According to DD-RSH-CAM, Na3BP2 (C2/m) has a calculated energy by which the lowest direct gap exceeds the band gap with the DD-RSH-CAM functional of 0.30 eV. According to DD-RSH-CAM with spin-orbit coupling, W3O4Cl8 (P1) has a calculated energy by which the lowest direct gap exceeds the band gap with the DD-RSH-CAM functional of 0.03 eV. At the DD-RSH-CAM with spin-orbit coupling level, Ca2SBr2 (R-3m, #166) shows a calculated energy by which the lowest direct gap exceeds the band gap with the DD-RSH-CAM functional of 0.79 eV.